Within r2SCAN, CaPdSi (space group Pnma) is found to have a bare plasma frequency ω_pl of 4.10 eV, a root-mean-square Fermi velocity of 5.01 ×10⁵ m/s, a ρ_0λ product of 15.9 ×10⁻¹⁶ Ω m², a minimum unscreened plasma frequency of 3.53 eV, a ħω_p (max) of 4.70 eV and a ρ_0λ along the best axis of 12.7 ×10⁻¹⁶ Ω m².
Within r2SCAN+rVV10, Cmcm NiB(111) on P63mc GaN(10-10) is found to have a shortest interatomic distance across the interface of 1.39 Å and an interfacial dipole shift of 0.795 eV.
AlCoFeMnSc₂ (space group P2/m) (superlattice, 2/2 stacking) was studied in r2SCAN, where its N(E) within ~0.4 eV of E_F equals 0.821 states/eV per atom, its spin polarization near the Fermi level equals -25.13 % and its maximum spin magnetic moment on a single atom equals 2.616 μB.
Within BEEF-vdW, a rhodium-on-cobalt substitution (site 2 of 4) in Co₈MoNb₂Ta (space group P3m1) (1 in every 24 substituted) (remark: doubtful: it includes the strain energy of another functional's geometry) is found to have an energy of substitution of 0.00 eV.
Ti2PtSiGe (space group Immm) was studied in HISS+SOC (remark: doubtful: the average over energy may be far from the value at the Fermi level itself, and can even change the other way), where its N(E) within ~0.4 eV of E_F equals 0.360 states/eV per atom.
Within r2SCAN, NbNi2Al3 (space group P4/mmm) is found to have a bulk modulus K of 169 GPa.
Within r2SCAN+rVV10, UMgBa₃S₆ (space group R3̄c) is found to have a number of 5p electrons per barium atom in filled states of 6.0, a Ba 5p-band center vs. VBM (occupied states) of -13.05 eV, a number of 6d electrons per uranium atom in filled states of 2.5, a number of 5f electrons per uranium atom in filled states of 2.9, a U 5f-band center vs. VBM (occupied states) of -1.08 eV and a number of 3p electrons per sulfur atom in filled states of 5.1.
Electrons in Sb2TeS5 (space group Cmcm) was studied in HSE06 + spin-orbit coupling, where its maximum power factor divided by relaxation time at 300 K equals 18 ×10¹⁰ W/(m K² s), its maximum power factor divided by relaxation time at 600 K equals 42 ×10¹⁰ W/(m K² s) and its maximum power factor divided by relaxation time at 900 K equals 67 ×10¹⁰ W/(m K² s).